Ga2InAs2Sb [I-4m2, tetragonal] was studied in DFT-PBEsol (remark: without LO-TO splitting), where its highest zone-center phonon frequency equals 237 cm-1.
In3AlP4 [I-42m] (on the lattice of In3AlAs4) was studied in DFT-HSE06 (remark: without LO-TO splitting), where its highest zone-center phonon frequency equals 355 cm-1.
Mo4Ti3Nb2 [P-3m1, trigonal] was studied in DFT-PBEsol (remark: without LO-TO splitting), where its highest zone-center phonon frequency equals 266 cm-1.
ordered Mo0.5W0.5Ge2 [Cmmm, orthorhombic] was studied in DFT-PBEsol (remark: without LO-TO splitting), where its highest zone-center phonon frequency equals 271 cm-1.